Simulation summary

DFT (PBEsol) predicts that Sc4IrAg2Zn (R-3m, No. 166) has a volume of the conventional unit cell (hexagonal axes, Z = 3) of 436.3 Å³.